Calculated properties

When Nb2InSn [Pm] is calculated with r2SCAN, the density ρ is 8.09 g/cm³, the formation energy ΔE_cp relative to the most competing phases is 63 meV atom⁻¹, the cohesive energy (E_coh) is 4.74 eV/atom and the DOS at the Fermi level is 0.98 per eV per atom. We ran HSE06 on HfSn3O8 [P2] and found that its density ρ is 7.697 g/cm³, its average nearest-neighbor distance is 2.030 Å, its unit cell dimension a is 4.782 Å, its unit-cell parameter b is 5.728 Å, its cell length c is 5.219 Å and its β angle of the conventional unit cell is 90.61 degrees. When amorphous In61Ga32Zn7 oxide is calculated with r2SCAN+rVV10 (remark: a learned potential made the glass), the density ρ is 6.31 g/cm³. When Sn3GeTe4 [I-43m] is calculated with r2SCAN+rVV10, the density ρ is 6.42 g/cm³, the formation energy ΔE_cp relative to the most competing phases is 23 meV atom⁻¹ and the cohesive energy (E_coh) is 3.27 eV/atom. As measured, Ga2O3 (C2/m) has a cohesive energy of 4.94 eV per atom (heats of formation). As measured, Ga2O3 (beta, C2/m) has a density of 5.88 g/cm³. We ran r2SCAN on beta-Ga2O3 (spin-paired calculation) and found that its density ρ is 5.93 g/cm³ and its cohesive energy (E_coh) is 4.93 eV/atom. When CdGeZn2O4 [P2/m] is calculated with r2SCAN, the density ρ is 6.899 g/cm³, the average nearest-neighbor distance is 2.208 Å, the unit cell dimension a is 5.466 Å, the unit-cell parameter b is 3.170 Å, the cell length c is 5.585 Å and the β angle of the conventional unit cell is 109.2 degrees. Measurements on TeO2 (P41212) find a density of 5.9 g/cm³ and a cohesive energy of 3.57 eV per atom (heats of formation). We ran r2SCAN on TeO2 [Fm-3m] and found that its density ρ is 6.98 g/cm³, its formation energy ΔE_cp relative to the most competing phases is 440 meV atom⁻¹ and its cohesive energy (E_coh) is 3.27 eV/atom. When Ta2Co3Al [Cmmm] is calculated with r2SCAN, the density ρ is 11.95 g/cm³, the average nearest-neighbor distance is 2.481 Å, the unit cell dimension a is 4.232 Å, the unit-cell parameter b is 13.20 Å, the cell length c is 2.814 Å and the mean Ta-site bond distance (CN = 8) is 2.635 Å. When amorphous Bi7.4Ta5.7Te20.5O66.4 is calculated with r2SCAN+rVV10 (remark: a learned potential made the glass), the density ρ is 6.619 g/cm³, the elastic modulus (E) is 54.069 GPa, the average cation coordination is 4.711, the mean bond length is 2.066 Å and the energy of formation from the elements is -1.554 eV/atom. In experiments on Pt (fcc, Fm-3m), the density is 21.37 g/cm³. When hexagonal close-packed Pt is calculated with r2SCAN, the density ρ is 21.02 g/cm³, the average nearest-neighbor distance is 2.733 Å, the unit cell dimension a is 2.733 Å, the cell length c is 4.763 Å and the mean Pt-site bond distance (CN = 12) is 2.795 Å. When ScIrO4 [P21/c] is calculated with r2SCAN, the density ρ is 7.46 g/cm³, the formation energy ΔE_cp relative to the most competing phases is 29 meV atom⁻¹ and the cohesive energy (E_coh) is 5.81 eV/atom. When Ba2SrPd4Sb3 [P-4m2] is calculated with r2SCAN+rVV10, the density ρ is 7.57 g/cm³. When Ta5Ge3B [P6_3/mcm] is calculated with r2SCAN, the density ρ is 13.81 g/cm³, the formation energy ΔE_cp relative to the most competing phases is 12 meV atom⁻¹, the cohesive energy (E_coh) is 6.90 eV/atom and the DOS at the Fermi level is 0.43 per eV per atom. We ran r2SCAN on Y2GaRuO6 [P2_1/c] and found that its density ρ is 6.56 g/cm³, its formation energy ΔE_cp relative to the most competing phases is 76 meV atom⁻¹ and its cohesive energy (E_coh) is 6.14 eV/atom. When Li4CaW3O12 [P2/c] is calculated with PBEsol, the density ρ is 6.23 g/cm³ and the formation energy ΔE_cp relative to the most competing phases is 19 meV atom⁻¹. We ran r2SCAN+U on Tl3TiF6 [Immm] and found that its density ρ is 6.57 g/cm³. We ran r2SCAN+rVV10 on CaNb2O4 [Pbcm] and found that its density ρ is 5.52 g/cm³, its formation energy ΔE_cp relative to the most competing phases is 17 meV atom⁻¹ and its cohesive energy (E_coh) is 6.84 eV/atom. We ran r2SCAN+U+rVV10 on Ni5O8 [R-3m] and found that its density ρ is 5.32 g/cm³ and its formation energy ΔE_cp relative to the most competing phases is 73 meV atom⁻¹. When NbCrMnAl5 [I4mm] is calculated with r2SCAN, the density ρ is 4.72 g/cm³, the formation energy ΔE_cp relative to the most competing phases is 68 meV atom⁻¹, the cohesive energy (E_coh) is 4.20 eV/atom and the DOS at the Fermi level is 0.26 per eV per atom. We ran r2SCAN on InGa3As4 [Amm2] and found that its density ρ is 5.080 g/cm³, its average nearest-neighbor distance is 2.472 Å, its unit cell dimension a is 4.084 Å, its unit-cell parameter b is 9.889 Å, its cell length c is 10.10 Å and its mean nearest-neighbour (NN) distance of indium for a coordination number of 4 is 2.603 Å. When InGeAsS [R3m] is calculated with r2SCAN+rVV10, the density ρ is 4.83 g/cm³, the formation energy ΔE_cp relative to the most competing phases is 49 meV atom⁻¹ and the cohesive energy (E_coh) is 3.56 eV/atom. When Rb2NaCrI6 [P-3m1] is calculated with HSE06, the density ρ is 3.761 g/cm³, the average nearest-neighbor distance is 3.010 Å, the unit cell dimension a is 8.172 Å, the cell length c is 7.691 Å and the mean Na-site bond distance (CN = 6) is 3.172 Å. We ran r2SCAN+D4 on Li6AlTa24Se49 [Cm] and found that its density ρ is 7.82 g/cm³, its formation energy ΔE_cp relative to the most competing phases is 24 meV atom⁻¹ and its DOS at the Fermi level is 0.23 per eV per atom. When MnCo4Ge6 [P-3m1] (spin-paired calculation) is calculated with r2SCAN, the density ρ is 8.64 g/cm³, the cohesive energy (E_coh) is 3.96 eV/atom and the DOS at the Fermi level is 0.713 per eV per atom.